First-principles data

We ran r2SCAN+rVV10 on MgGa2Br4 in C2/m and found that its average volume per atom is 27.9 Å^3/atom.

We ran r2SCAN+U on MgNiO$_{6}$Ti$_{2}$ in R3 and found that its vibrational free energy F$_{vib}$ at T = 50 K is 73 meV per atom, its vibrational free energy F$_{vib}$ at T = 100 K is 72 meV per atom, its vibrational free energy F$_{vib}$ at T = 200 K is 66 meV per atom, its vibrational free energy F$_{vib}$ at T = 298 K is 54 meV per atom, its vibrational free energy F$_{vib}$ at T = 600 K is -20 meV per atom and its vibrational free energy F$_{vib}$ at T = 1000 K is -172 meV per atom.

We ran r²SCAN on MgNbGe in P4/nmm and found that its NN Mg–Ge separation is 2.73 Å and its NN Nb–Ge separation is 2.75 Å.

We ran r²SCAN on CCu$_{4}$Ni$_{2}$ in P$\bar{3}$m1 and found that its Wulff-averaged surface energy is 0.45 J m-2, its Wulff area fraction of the main facet family is 84 %, its flatness of the Wulff construction is 9.58, its Wulff shape elongation is 1 and its sphericity of the equilibrium crystal shape is 0.44.